{"compound": "K3Br2ClF6", "space_group": "C2/m", "method": "HSE06", "volume of the conventional unit cell (24 atoms) [Å³]": 579.9}
{"compound": "Co4Ni3Pd", "space_group": "P-6m2", "method": "GGA-PBEsol", "volume of the conventional unit cell (Z = 1) [Å³]": 87.81}
{"compound": "Be₂ZrN₂", "space_group": "P6₃/mmc", "method": "r²SCAN", "volume of the conventional unit cell (10 atoms) [Å³]": 86.10}
{"compound": "LiSnP", "space_group": "P4/nmm", "method": "GGA-PBEsol", "volume of the conventional unit cell [Å³]": 128.5, "number of atoms in the cell": 6, "volume per atom [Å³]": 21.41}
{"compound": "sodium aluminum sulfate (NaAl(SO₄)₂)", "space_group": "P3̄", "method": "r²SCAN", "volume of the conventional unit cell (12 atoms) [Å³]": 139.9, "volume per atom [Å³]": 11.66}
{"compound": "In2Ga3As3P2", "space_group": "R3m", "method": "GGA-PBEsol", "volume of the conventional unit cell (hexagonal axes, 30 atoms) [Å³]": 712.8}
{"compound": "AgCu₅Al₆", "space_group": "Pmmm", "method": "GGA-PBEsol", "volume of the conventional unit cell (12 atoms) [Å³]": 163.3}
{"compound": "VSiC₂", "space_group": "P3m1", "method": "GGA-PBE", "volume of the conventional unit cell (8 atoms) [Å³]": 88.27, "volume per atom [Å³]": 11.03}